First-principles data

Formula & Space group & Case & Functional & Remark & Result \\
\hline
Ba2 In2 Mg1 & C2/m, monoclinic & - & DFT-r2SCAN & - & orbital-resolved DOS at EF for Ba 5d (eV⁻¹ per Ba atom) 0.73; orbital-resolved DOS at EF for In 5s (eV⁻¹ per In atom) 0.023; orbital-resolved DOS at EF for In 5p (eV⁻¹ per In atom) 0.84 \\
Sr3Rh4Sn4 & I-43m & - & DFT-r2SCAN & - & Drude plasma frequency 2.28 eV; Fermi velocity vF (rms) 3.28 ×10⁵ m/s; ρλ 33.4 ×10⁻¹⁶ Ω m² \\
Rb2 Sb2 Sn1 & Ibam, orthorhombic & - & DFT-HSE06 & - & calculated Eg^dir 1.324 eV; G_Hill 6.26 GPa; VRH-averaged elastic modulus E 16.45 GPa; polycrystalline Poisson's ratio ν (Hill average) 0.314; longitudinal acoustic velocity (polycrystalline average) 2.397 km/s; polycrystalline transverse sound velocity 1.248 km/s \\
C1 Hf1 In1 Nb1(101̄0) slab & P3̄m1, trigonal & - & DFT-r2SCAN & - & surface energy σ 1.86 J/m² \\
Ga1 K1 O7 P2 & P2₁/c, monoclinic & - & DFT-r2SCAN & - & electron effective mass 0.51 m0 \\
C₁₂H₁₁NO₂ & P1̄, triclinic & - & DFT-HSE06 & - & calculated direct gap Eg^dir 3.41 eV; calculated Eg (with SOC) 3.28 eV \\
Au1 Cd1 La1 Sb2 & P3m1, trigonal & at the lattice parameters of LaAuZnSb₂ & DFT-HSE06 & - & lowest zone-center optical phonon frequency (negative if imaginary) 49.59 1/cm \\
In1 Pt1 Zn1 Zr1 & F4̄3m, cubic & - & SevenNet-l3i5 (machine-learned potential) & without LO-TO splitting & maximum zone-center phonon frequency (no LO-TO splitting) 139 1/cm \\